At the r²SCAN level, CdAl2O4 (P-42m) shows a conventional cell volume (Z = 1) of 91.95 Å³.